r2SCAN+rVV10 run on NaAl(CO3)2 (C2/c) finished: net moment = 0.0 μB/atom
r2SCAN+rVV10 run on RbSc2SbSe5 (P21/m) finished: net moment = 0.0 μB/atom